Simulation summary

r²SCAN with HSE06's shift run on Ta–Hf–Y–O glass (20.8 at.% Ta, 5.5 at.% Hf, 4.3 at.% Y and 69.4 at.% O) (remark: a learned potential made the glass) finished: calculated Tauc gap = 4.683 eV, refractive index at 633 nm = 2.077
r²SCAN with HSE06's shift run on GeSbS glass (atomic ratio Ge:Sb:S = 37:27:36) (remark: a learned potential made the glass; this method failed a lab check: Tauc gap, between like materials) finished: calculated Tauc gap = 0.667 eV
r²SCAN with HSE06's shift run on amorphous Si83Al17 oxynitride with 56% N (remark: a learned potential made the glass) finished: calculated Tauc gap = 5.099 eV, refractive index at 633 nm = 1.841
r²SCAN with HSE06's shift run on amorphous Al60La40 oxynitride with 44% N (remark: a learned potential made the glass) finished: calculated Tauc gap = 3.833 eV, refractive index at 633 nm = 2.104
r²SCAN with HSE06's shift run on GeAsTeSe glass (atomic ratio Ge:As:Te:Se = 27:6:27:40) (remark: a learned potential made the glass; this method failed a lab check: Tauc gap, between like materials) finished: calculated Tauc gap = 0.996 eV
r²SCAN with HSE06's shift run on amorphous Sn77W14Ge9 oxide (remark: a learned potential made the glass) finished: calculated Tauc gap = 3.000 eV, refractive index at 633 nm = 2.025